At the PBEsol level, Mg3ZnO4 (space group R-3m) shows a volume of the conventional unit cell (hexagonal axes) of 226.5 Å³, a number of atoms in the cell of 24 and a volume per atom of 9.437 Å³.
According to PBEsol, Hf4AlN3 (space group P6_3/mmc) has a volume of the conventional unit cell (16 atoms) of 213.4 Å³.
According to vdW-DF2, ytterbium(III) phosphide (space group Fm-3m) has a volume of the conventional unit cell of 192.9 Å³, a number of atoms in the cell of 8 and a volume per atom of 24.11 Å³.
According to r²SCAN+U, LiNi3W4O16 (space group P-1) has a volume of the conventional unit cell of 510.2 Å³ and a number of atoms in the cell of 48.
At the r2SCAN level, Pd2B (space group Pnnm) shows a volume of the conventional unit cell of 76.08 Å³ and a number of formula units Z of 2.
According to TPSS, NbPd (space group P4/mmm) has a volume of the conventional unit cell (Z = 1) of 32.11 Å³.
At the r2SCAN level, Nb3Ir5 (space group I4/mmm) shows a volume of the conventional unit cell of 244.6 Å³ and a number of atoms in the cell of 16.
At the PBEsol level, Ca3Bi2 (space group R-3c) shows a volume of the conventional unit cell (hexagonal axes) of 1135 Å³, a number of formula units Z of 6 and a volume per atom of 37.84 Å³.
At the PBE level, CuCd3 (space group Pm-3m) shows a volume of the conventional unit cell of 76.26 Å³ and a number of formula units Z of 1.
According to PBEsol, La2AuGe3Si3 (space group Amm2) has a volume of the conventional unit cell of 378.3 Å³ and a number of formula units Z of 2.
According to PET-OMAD-S+D3(BJ) (machine-learned potential), Hf3Ge3N8 (space group P-6) has a volume of the conventional unit cell of 200.0 Å³ and a number of formula units Z of 1.
At the PBEsol level, cubic SnTiO3 (space group Pm-3m) shows a volume of the conventional unit cell of 59.23 Å³ and a number of atoms in the cell of 5.
At the PBE+D3(BJ) level, akimotoite (MgSiO3) (space group R-3) shows a volume of the conventional unit cell (hexagonal axes, 30 atoms) of 268.4 Å³.
At the r2SCAN level, ThCr2Ge2C (space group P4/mmm) shows a volume of the conventional unit cell of 92.40 Å³ and a number of formula units Z of 1.
At the LDA level, Al3As2Sb (space group P3m1) shows a volume of the conventional unit cell of 145.6 Å³ and a number of atoms in the cell of 6.
According to r²SCAN+rVV10, CuSiB6S2 (space group C2/m) has a volume of the conventional unit cell (40 atoms) of 454.4 Å³.
According to r2SCAN, Ni6GeSe2 (space group I4mm) has a volume of the conventional unit cell of 235.6 Å³ and a number of formula units Z of 2.
At the PET-OMAD-S (machine-learned potential) level, zinc-blende beryllium selenide shows a volume of the conventional unit cell (8 atoms) of 135.1 Å³.
At the r²SCAN+rVV10 level, Rb2SmYTe4 (space group P2/m) shows a volume of the conventional unit cell of 299.0 Å³ and a number of atoms in the cell of 8.
At the r2SCAN level, CaCuF5 (space group P2_1/c) shows a volume of the conventional unit cell of 376.9 Å³, a number of formula units Z of 4 and a volume per atom of 13.46 Å³.
According to r2SCAN, V2FePd3 (space group P4/mmm) has a volume of the conventional unit cell of 83.94 Å³ and a number of atoms in the cell of 6.
At the PBEsol level, dicalcium magnesium disilicate (space group P-42_1m) shows a volume of the conventional unit cell (Z = 2) of 304.1 Å³.
At the PBEsol level, Ti4CrN4 (space group I4/m) shows a volume of the conventional unit cell (18 atoms) of 176.6 Å³ and a volume per atom of 9.810 Å³.
At the r2SCAN level, EuRhAsF (space group P4/nmm) shows a volume of the conventional unit cell (Z = 2) of 140.7 Å³ and a volume per atom of 17.59 Å³.
At the r²SCAN+rVV10 level, PbInBr2Cl (space group Cmcm) shows a volume of the conventional unit cell of 648.2 Å³ and a number of atoms in the cell of 20.
According to PBE+D4, zinc-blende ZnS has a volume of the conventional unit cell of 156.5 Å³ and a number of atoms in the cell of 8.
According to r²SCAN+rVV10, C12H15ClN4O7 (space group P-1) has a volume of the conventional unit cell (Z = 2) of 720.7 Å³.
According to PBEsol, ordered Al0.5Ga1.5NSb (space group Cm) has a volume of the conventional unit cell (16 atoms) of 287.5 Å³.
At the r2SCAN level, CaPtGa6 (space group P4/mmm) shows a volume of the conventional unit cell of 150.5 Å³, a number of atoms in the cell of 8 and a volume per atom of 18.81 Å³.
At the PET-OMAD-S (machine-learned potential) level, ZrPbS (space group P4/nmm) shows a volume of the conventional unit cell (6 atoms) of 128.3 Å³ and a volume per atom of 21.38 Å³.
According to r²SCAN+D3(BJ), Sc2Bi2AsCl (space group P3m1) has a volume of the conventional unit cell of 315.3 Å³ and a number of formula units Z of 2.
According to r²SCAN+rVV10, Y3N2F2 (space group R-3m) has a volume of the conventional unit cell (hexagonal axes) of 294.2 Å³ and a number of atoms in the cell of 21.